Computed values

With HSE06, we obtain for GdPd2Si2 (space group Fmmm) a conventional cell volume (Z = 4) of 343.3 Å³.
With MACE-MPA-0 (machine-learned potential), we obtain for Ce3GaN (space group Pm-3m, no. 221) a volume of the unit cell (Z = 1) of 112.7 Å³ and a volume per atom of 22.54 Å³.
Calculations on Ti3Tc2Si3C (space group P6_3/mcm, no. 193) with r2SCAN yield a cell volume V of 236.0 Å³, a number of atoms in the cell of 18 and a volume per atom of 13.11 Å³.
With r2SCAN, we obtain for Mo2Si3 (space group P-4c2, no. 116) a unit cell volume of 307.6 Å³ and a number of formula units Z of 4.
Calculations on RbOH·2H2O (space group P42mc) with r2SCAN+rVV10 yield a unit-cell volume of 166.3 Å³ and a number of atoms in the cell of 18.
With r2SCAN, we obtain for Rh2In3 (space group P-3m1, no. 164) a unit cell volume (5 atoms) of 95.82 Å³.
With r2SCAN, we obtain for Zn6Ga12Sn (space group R-3m, no. 166) a unit-cell volume (hexagonal axes, 57 atoms) of 1031 Å³.
Calculations on LaAl3C3 (space group P6_3/mmc, no. 194) with r2SCAN yield a volume of the unit cell (Z = 2) of 188.2 Å³ and a volume per atom of 13.44 Å³.
Calculations on Zr2V2CuAg3Ga8 (space group Fmm2, no. 42) with MACE-MPA-0 (machine-learned potential) yield a conventional cell volume of 1081 Å³ and a number of atoms in the cell of 64.
Calculations on GeO2 (space group I4/m) with HSE06 yield a conventional cell volume of 271.4 Å³ and a number of atoms in the cell of 24.
With PBEsol, we obtain for Au6Si (space group P4/mmm) a unit cell volume of 120.3 Å³ and a number of atoms in the cell of 7.
Calculations on Au (space group Fm-3m) with r2SCAN yield a unit-cell volume of 71.16 Å³, a number of atoms in the cell of 4 and a volume per atom of 17.79 Å³.
With PBEsol, we obtain for CeIrSb (space group Pnma, no. 62) a unit-cell volume of 256.1 Å³ and a number of atoms in the cell of 12.
With PBEsol, we obtain for SiNbO4 (space group I-4m2, no. 119) a conventional cell volume of 130.8 Å³ and a number of formula units Z of 2.
With PBEsol, we obtain for Heusler TiFe2Sn (space group Fm-3m) a volume of the unit cell of 211.7 Å³, a number of formula units Z of 4 and a volume per atom of 13.23 Å³.
With r2SCAN, we obtain for MnAl2B6 (space group R-3m, no. 166) a conventional cell volume (hexagonal axes) of 227.1 Å³, a number of formula units Z of 3 and a volume per atom of 8.410 Å³.
With r2SCAN+rVV10, we obtain for AgGa2As (space group Pmm2) a cell volume V (16 atoms) of 319.8 Å³.
With r2SCAN+U, we obtain for Mn4O7 (space group P-1, no. 2) a unit cell volume (22 atoms) of 222.9 Å³ and a volume per atom of 10.13 Å³.
With r2SCAN+rVV10, we obtain for Rb15Ag8Tb8CuCl48 (space group Fmm2) a unit-cell volume (320 atoms) of 9424 Å³.
Calculations on InPt (space group Pm-3m, no. 221) with PBE yield a unit cell volume (Z = 1) of 36.77 Å³.
Calculations on In2O3 (space group P-4m2, no. 115) with r2SCAN+U yield a unit cell volume (5 atoms) of 70.35 Å³.
With HSE06+D3(BJ), we obtain for In2Al4Se5S (space group Cm, no. 8) a unit cell volume (Z = 2) of 594.3 Å³ and a volume per atom of 24.76 Å³.
Calculations on YScB2N4 (space group P4/mmm, no. 123) with PET-OMAD-S (machine-learned potential) yield a cell volume V (Z = 1) of 86.14 Å³ and a volume per atom of 10.77 Å³.
Calculations on PtPd2Ni (space group R3m, no. 160) with EAM (force field) yield a cell volume (hexagonal axes, 24 atoms) of 336.1 Å³ and a volume per atom of 14.00 Å³.